{"formula": "BaAu₄Ge₃", "sg": "P4/mmm", "xc": "r2SCAN meta-GGA", "main component V_zz of the EFG tensor at Ba [×10²¹ V/m²]": -2.88, "quadrupole asymmetry parameter for barium": 0.00, "absolute value of eQV_zz/h at the barium nucleus [MHz]": 16.4, "highest Ba NQR frequency [MHz]": 8.22}
{"formula": "Au₈GaAl₂", "sg": "C2/m", "xc": "r2SCAN meta-GGA", "main component V_zz of the EFG tensor at Ga [×10²¹ V/m²]": -10.4, "quadrupole asymmetry parameter for gallium": 0.66, "absolute value of eQV_zz/h at the gallium nucleus [MHz]": 42.9, "highest Ga NQR frequency [MHz]": 23.0, "main component V_zz of the EFG tensor at Al [×10²¹ V/m²]": -1.29, "quadrupole asymmetry parameter for aluminum": 0.83}
{"formula": "Li₂CuTaSe₄", "sg": "P4̄2m", "xc": "r²SCAN+rVV10", "main component V_zz of the EFG tensor at Se [×10²¹ V/m²]": 8.58, "quadrupole asymmetry parameter for selenium": 0.02}
{"formula": "AcHBrCl", "sg": "R3m", "xc": "r²SCAN+rVV10", "main component V_zz of the EFG tensor at Ac [×10²¹ V/m²]": 25.8, "quadrupole asymmetry parameter for actinium": 0.00, "main component V_zz of the EFG tensor at H [×10²¹ V/m²]": -0.37, "quadrupole asymmetry parameter for hydrogen": 0.00, "absolute value of eQV_zz/h at the hydrogen nucleus [MHz]": 0.025, "highest H NQR frequency [MHz]": 0.019}